Pb2InI5 (lead indium iodide) (space group #140) by r2SCAN+rVV10 → density-of-states mass of conduction electrons 1.0 m₀, effective density of states at the conduction band edge at room temperature 2.5e+19 cm^-3, energy distance from the lowest conduction band to the next 0.44 eV, effective mass of holes 0.85 m₀, valence-band density-of-states effective mass 1.2 m₀, effective density of states in the valence band at room temperature 3.3e+19 cm^-3
BaGd2PtO5 (barium gadolinium platinum oxide) (space group #127) by r2SCAN → density-of-states mass of conduction electrons 1.3 m₀, effective density of states at the conduction band edge at room temperature 3.6e+19 cm^-3, E(next same-spin CB) − E(lowest CB) 0.09 eV, effective mass of holes 2.3 m₀, valence-band density-of-states effective mass 3.6 m₀, effective density of states in the valence band at room temperature 1.7e+20 cm^-3
Ca3Al2P4 (calcium aluminum phosphide) (space group #58) by r2SCAN → density-of-states mass of conduction electrons 0.64 m₀, effective density of states at the conduction band edge at room temperature 1.3e+19 cm^-3, energy distance from the lowest conduction band to the next 0.10 eV, effective mass of holes 0.54 m₀, valence-band density-of-states effective mass 0.99 m₀, effective density of states in the valence band at room temperature 2.5e+19 cm^-3
In2VBr6 (indium vanadium bromide) (space group #146) by r2SCAN+U+rVV10 → density-of-states mass of conduction electrons 9.8 m₀, effective density of states at the conduction band edge at room temperature 7.7e+20 cm^-3, E(next same-spin CB) − E(lowest CB) 0.02 eV, effective mass of holes 8.7 m₀, valence-band density-of-states effective mass 9.3 m₀, effective density of states in the valence band at room temperature 7.1e+20 cm^-3
TlCaTeI (space group R3m) by r2SCAN+rVV10 → density-of-states mass of conduction electrons 3.8 m₀, effective density of states at the conduction band edge at room temperature 1.9e+20 cm^-3, energy distance from the lowest conduction band to the next 0.40 eV, effective mass of holes 0.53 m₀, valence-band density-of-states effective mass 0.55 m₀, effective density of states in the valence band at room temperature 1e+19 cm^-3
CaCeReH6 (calcium cerium rhenium hydride) (space group #216) by r2SCAN → density-of-states mass of conduction electrons 47 m₀, effective density of states at the conduction band edge at room temperature 8.1e+21 cm^-3, E(next same-spin CB) − E(lowest CB) 0.00 eV, ΔE from CBM to opposite-spin CBM 0.29 eV, effective mass of holes 16 m₀, valence-band density-of-states effective mass 23 m₀
RbK2CrH6 (rubidium potassium chromium hydride) (space group #225) by r2SCAN → density-of-states mass of conduction electrons 2.0 m₀, effective density of states at the conduction band edge at room temperature 7e+19 cm^-3, E(next same-spin CB) − E(lowest CB) 0.41 eV, ΔE to next VB (same spin) 0.00 eV
Ba3In2P4 (barium indium phosphide) (space group #58) by r2SCAN+rVV10 → density-of-states mass of conduction electrons 0.27 m₀, effective density of states at the conduction band edge at room temperature 3.5e+18 cm^-3, energy distance from the lowest conduction band to the next 0.02 eV, effective mass of holes 0.49 m₀, valence-band density-of-states effective mass 1.2 m₀, effective density of states in the valence band at room temperature 3.1e+19 cm^-3
calcium metavanadate (space group #31) by r2SCAN → density-of-states mass of conduction electrons 3.3 m₀, effective density of states at the conduction band edge at room temperature 1.5e+20 cm^-3, energy distance from the lowest conduction band to the next 0.25 eV, effective mass of holes 7.0 m₀, valence-band density-of-states effective mass 6.9 m₀, effective density of states in the valence band at room temperature 4.5e+20 cm^-3
C17H16N2O4S (space group #2) by r2SCAN+rVV10 → density-of-states mass of conduction electrons 5.2 m₀, effective density of states at the conduction band edge at room temperature 3e+20 cm^-3, energy distance from the lowest conduction band to the next 0.13 eV, effective mass of holes 3.3 m₀, valence-band density-of-states effective mass 4.6 m₀, effective density of states in the valence band at room temperature 2.4e+20 cm^-3
Cs2KIrF6 (space group Fm-3m) by r2SCAN → density-of-states mass of conduction electrons 5.2 m₀, effective density of states at the conduction band edge at room temperature 3e+20 cm^-3, energy distance from the lowest conduction band to the next 0.11 eV, effective mass of holes 24 m₀, valence-band density-of-states effective mass 42 m₀, effective density of states in the valence band at room temperature 6.9e+21 cm^-3
MgHgBr2 (space group R-3m) by r2SCAN+rVV10 → density-of-states mass of conduction electrons 1.2 m₀, effective density of states at the conduction band edge at room temperature 3.4e+19 cm^-3, energy distance from the lowest conduction band to the next 1.47 eV, effective mass of holes 0.86 m₀, valence-band density-of-states effective mass 2.9 m₀, effective density of states in the valence band at room temperature 1.2e+20 cm^-3
Ni3OF5 (space group #38) by r2SCAN+U → density-of-states mass of conduction electrons 12 m₀, effective density of states at the conduction band edge at room temperature 1.1e+21 cm^-3, E(next same-spin CB) − E(lowest CB) 0.16 eV, effective mass of holes 2.1 m₀, valence-band density-of-states effective mass 3.2 m₀, effective density of states in the valence band at room temperature 1.5e+20 cm^-3
Fr2LiBiI6 (francium lithium bismuth iodide) (space group #225) by r2SCAN+rVV10 → density-of-states mass of conduction electrons 1.0 m₀, effective density of states at the conduction band edge at room temperature 2.6e+19 cm^-3, energy distance from the lowest conduction band to the next 1.13 eV, effective mass of holes 1.2 m₀, valence-band density-of-states effective mass 5.0 m₀, effective density of states in the valence band at room temperature 2.8e+20 cm^-3
Sr3CaCoO6 (strontium calcium cobalt oxide) (space group #167) by r2SCAN+U → density-of-states mass of conduction electrons 5.6 m₀, effective density of states at the conduction band edge at room temperature 3.3e+20 cm^-3, E(next same-spin CB) − E(lowest CB) 0.00 eV, ΔE from CBM to opposite-spin CBM 0.08 eV, effective mass of holes 3.3 m₀, valence-band density-of-states effective mass 2.0 m₀
ZrRb2Br2Cl4 (space group #139) by r2SCAN+rVV10 → density-of-states mass of conduction electrons 6.9 m₀, effective density of states at the conduction band edge at room temperature 4.5e+20 cm^-3, energy distance from the lowest conduction band to the next 0.00 eV, effective mass of holes 1.6 m₀, valence-band density-of-states effective mass 4.2 m₀, effective density of states in the valence band at room temperature 2.1e+20 cm^-3
K6Na3GaP4 (potassium sodium gallium phosphide) (space group #194) by r2SCAN+rVV10 → density-of-states mass of conduction electrons 0.28 m₀, effective density of states at the conduction band edge at room temperature 3.6e+18 cm^-3, energy distance from the lowest conduction band to the next 0.23 eV, effective mass of holes 1.2 m₀, valence-band density-of-states effective mass 4.9 m₀, effective density of states in the valence band at room temperature 2.7e+20 cm^-3
cobalt sulfarsenide (space group #29) by r2SCAN → density-of-states mass of conduction electrons 4.6 m₀, effective density of states at the conduction band edge at room temperature 2.4e+20 cm^-3, energy distance from the lowest conduction band to the next 0.02 eV, effective mass of holes 0.63 m₀, valence-band density-of-states effective mass 2.4 m₀, effective density of states in the valence band at room temperature 9.2e+19 cm^-3
PbNiUO6 (lead nickel uranium oxide) (space group #149) by r2SCAN+U → density-of-states mass of conduction electrons 2.0 m₀, effective density of states at the conduction band edge at room temperature 7e+19 cm^-3, E(next same-spin CB) − E(lowest CB) 0.43 eV, effective mass of holes 2.9 m₀, valence-band density-of-states effective mass 8.8 m₀, effective density of states in the valence band at room temperature 6.5e+20 cm^-3
Mg2ZrS4 (magnesium zirconium sulfide) (space group #63) by r2SCAN → density-of-states mass of conduction electrons 0.41 m₀, effective density of states at the conduction band edge at room temperature 6.5e+18 cm^-3, energy distance from the lowest conduction band to the next 0.48 eV, effective mass of holes 0.88 m₀, valence-band density-of-states effective mass 1.7 m₀, effective density of states in the valence band at room temperature 5.6e+19 cm^-3
C18H14O2S2 (space group P-1) by r2SCAN+rVV10 → density-of-states mass of conduction electrons 3.7 m₀, effective density of states at the conduction band edge at room temperature 1.8e+20 cm^-3, energy distance from the lowest conduction band to the next 0.53 eV, effective mass of holes 2.5 m₀, valence-band density-of-states effective mass 3.7 m₀, effective density of states in the valence band at room temperature 1.8e+20 cm^-3
C7H8Cl2O4 (space group C2) by r2SCAN+rVV10 → density-of-states mass of conduction electrons 7.5 m₀, effective density of states at the conduction band edge at room temperature 5.1e+20 cm^-3, energy distance from the lowest conduction band to the next 0.04 eV, effective mass of holes 17 m₀, valence-band density-of-states effective mass 14 m₀, effective density of states in the valence band at room temperature 1.3e+21 cm^-3
ZnIn2SnAs4 (zinc indium tin arsenide) (space group #121) by r2SCAN+rVV10 → density-of-states mass of conduction electrons 0.021 m₀, effective density of states at the conduction band edge at room temperature 7.5e+16 cm^-3, energy distance from the lowest conduction band to the next 1.30 eV, effective mass of holes 0.39 m₀, valence-band density-of-states effective mass 1.0 m₀, effective density of states in the valence band at room temperature 2.5e+19 cm^-3
Fr3LuF6 (francium lutetium fluoride) (space group #87) by r2SCAN → density-of-states mass of conduction electrons 0.40 m₀, effective density of states at the conduction band edge at room temperature 6.4e+18 cm^-3, energy distance from the lowest conduction band to the next 1.63 eV, effective mass of holes 20 m₀, valence-band density-of-states effective mass 44 m₀, effective density of states in the valence band at room temperature 7.4e+21 cm^-3
sodium metasilicate (space group #36) by r2SCAN → density-of-states mass of conduction electrons 0.48 m₀, effective density of states at the conduction band edge at room temperature 8.3e+18 cm^-3, energy distance from the lowest conduction band to the next 3.98 eV, effective mass of holes 4.4 m₀, valence-band density-of-states effective mass 8.3 m₀, effective density of states in the valence band at room temperature 6e+20 cm^-3
Ba5GaIr2O11 (barium gallium iridium oxide) (space group #62) by r2SCAN → density-of-states mass of conduction electrons 9.8 m₀, effective density of states at the conduction band edge at room temperature 7.7e+20 cm^-3, E(next same-spin CB) − E(lowest CB) 0.00 eV, effective mass of holes 4.0 m₀, valence-band density-of-states effective mass 3.6 m₀, effective density of states in the valence band at room temperature 1.7e+20 cm^-3
NaRhTe2 (sodium rhodium telluride) (space group #164) by r2SCAN+rVV10 → density-of-states mass of conduction electrons 0.91 m₀, effective density of states at the conduction band edge at room temperature 2.2e+19 cm^-3, energy distance from the lowest conduction band to the next 0.67 eV, effective mass of holes 0.65 m₀, valence-band density-of-states effective mass 2.7 m₀, effective density of states in the valence band at room temperature 1.1e+20 cm^-3
C16H24Cl4CuN2 (space group #5) by r2SCAN+rVV10 → density-of-states mass of conduction electrons 11 m₀, effective density of states at the conduction band edge at room temperature 9e+20 cm^-3, E(next same-spin CB) − E(lowest CB) 2.42 eV, ΔE from CBM to opposite-spin CBM 2.51 eV, effective mass of holes 23 m₀, valence-band density-of-states effective mass 6.7 m₀
AgIrF5 (silver iridium fluoride) (space group #15) by r2SCAN → density-of-states mass of conduction electrons 11 m₀, effective density of states at the conduction band edge at room temperature 9.4e+20 cm^-3, E(next same-spin CB) − E(lowest CB) 0.00 eV, effective mass of holes 6.3 m₀, valence-band density-of-states effective mass 6.3 m₀, effective density of states in the valence band at room temperature 4e+20 cm^-3
Rb2PdI4 (rubidium palladium iodide) (space group #123) by r2SCAN+rVV10 → density-of-states mass of conduction electrons 1.0 m₀, effective density of states at the conduction band edge at room temperature 2.5e+19 cm^-3, energy distance from the lowest conduction band to the next 3.99 eV, effective mass of holes 0.90 m₀, valence-band density-of-states effective mass 1.3 m₀, effective density of states in the valence band at room temperature 3.6e+19 cm^-3
Sr6ZnIr2O12 (strontium zinc iridium oxide) (space group #12) by r2SCAN → density-of-states mass of conduction electrons 3.3 m₀, effective density of states at the conduction band edge at room temperature 1.5e+20 cm^-3, E(next same-spin CB) − E(lowest CB) 0.14 eV, effective mass of holes 7.5 m₀, valence-band density-of-states effective mass 8.0 m₀, effective density of states in the valence band at room temperature 5.6e+20 cm^-3
C7H6ClNO4S (space group P-1) by r2SCAN+rVV10 → density-of-states mass of conduction electrons 11 m₀, effective density of states at the conduction band edge at room temperature 8.6e+20 cm^-3, energy distance from the lowest conduction band to the next 0.10 eV, effective mass of holes 12 m₀, valence-band density-of-states effective mass 7.6 m₀, effective density of states in the valence band at room temperature 5.3e+20 cm^-3